With r2SCAN+rVV10, we obtain for AsBa2BiZn (space group No. 11) an elastic shear modulus of 16.3 GPa, a Young's modulus of elasticity of 41.4 GPa, a Poisson's ratio ν of 0.27, a mass per unit volume of 5.83 g/cm³, an incompressibility K of 29.1 GPa and a universal elastic anisotropy index of 0.88. With r²SCAN, we obtain for YbRhIn4 (space group Pmma) an elastic shear modulus of 37.7 GPa, a Young's modulus of elasticity of 96.6 GPa, a Poisson's ratio ν of 0.28, a mass per unit volume of 8.99 g/cm³, an incompressibility K of 73.1 GPa and a universal elastic anisotropy index of 0.30. Measurements on CuSe (klockmannite, P63/mmc) find a density of 5.99 g/cm³ (natural mineral). With r²SCAN, we obtain for copper(II) selenide (space group No. 216) an elastic shear modulus of 11.8 GPa, a Young's modulus of elasticity of 33.7 GPa, a Poisson's ratio ν of 0.43, a mass per unit volume of 5.88 g/cm³, an incompressibility K of 77.7 GPa and a universal elastic anisotropy index of 1.7. Calculations on Y4C7 (space group P21/c) with r²SCAN yield an elastic shear modulus of 65.9 GPa, a Young's modulus of elasticity of 167 GPa, a Poisson's ratio ν of 0.26, a mass per unit volume of 4.59 g/cm³, an incompressibility K of 117 GPa and a universal elastic anisotropy index of 0.10.